Simulation summary

Sc4BiTe3 [Cmmm] / r2SCAN / average volume per atom 25.9 Å³/atom
Au2Ga2Sn [P63/mmc, No. 194] / r2SCAN / reflectance at a wavelength of 450 nm 77 % / reflectance at a wavelength of 550 nm 76 % / reflectance at a wavelength of 633 nm 74 % / reflectance at a wavelength of 650 nm 73 %
Ti2Bi [I4/mmm, No. 139] / r2SCAN / principal EFG component V_zz at the Ti site -1.85 ×10²¹ V/m² / EFG asymmetry parameter η at the Ti site 0.00 / Ti NQCC (absolute value) 11.1 MHz / maximum titanium nuclear quadrupole resonance (NQR) frequency 2.37 MHz / principal EFG component V_zz at the Bi site 1.33 ×10²¹ V/m² / EFG asymmetry parameter η at the Bi site 0.00
Tl3GeF7 [Cm, No. 8] / r2SCAN+rVV10 / conduction-band effective mass along a 0.66 m_e / electron effective mass along b 0.68 m_e / conduction-band effective mass normal to the (001) plane 2.8 m_e
AuV2S4 [Imm2], (031) surface, ending in V over S and S, from the bulk band edges / HSE06 / surface electron affinity (EA) 5.26 eV
zinc-blende CdTe / r2SCAN / hole Fröhlich coupling constant 0.72 / Fröhlich coupling constant α_e 0.30
Rb2TlGaF6 [Fm-3m, No. 225] / r2SCAN / average partial charge on rubidium by Bader partitioning 0.92 e / average partial charge on thallium by Bader partitioning 0.89 e / average partial charge on gallium by Bader partitioning 2.18 e / average partial charge on fluorine by Bader partitioning -0.82 e
Pd2CuSn4 [R-3m, No. 166], +1.8% shear strain between [0001] and [1-100] / HSEsol / calculated band gap E_g 0.00 eV
La4PtSn8 [Pmm2, No. 25], Mössbauer signal from 119Sn nuclei / r2SCAN / average isomer shift relative to CaSnO3 or SnO2 2.12 mm/s
MnFeAl4 [P4/mmm, No. 123] / r2SCAN / bulk modulus K 116 GPa
Mg2LuBiO6 [R3, No. 146] / LDA / electron effective mass 0.41 m_e
Ca2Cu(PO4)2 [P-1] / r2SCAN+U / Cu NQCC (absolute value) 57.2 MHz / maximum copper nuclear quadrupole resonance (NQR) frequency 28.7 MHz / principal EFG component V_zz at the P site 0.96 ×10²¹ V/m² / EFG asymmetry parameter η at the P site 0.33